Computed values

- Ir2BiAsS2 (P21): DFT (PBEsol) unit cell volume (12 atoms) 212.5 Å³